Simulation summary

When Na₂LiAg₃Cl₆ in C2/m is calculated with r²SCAN shifted to the HSE06 gap, the E_onset (direct absorption, α = 1/μm) is 4.88 eV, the calculated energy difference ΔE (absorption onset minus band gap) is 0.81 eV, the E_onset (direct absorption, α = 10/μm) is 5.81 eV, the direct optical absorption coefficient α at λ = 589 nm is 0.00 per μm and the η_max of an ideal 0.5 μm thick solar cell (direct transitions only) is 0.0 %.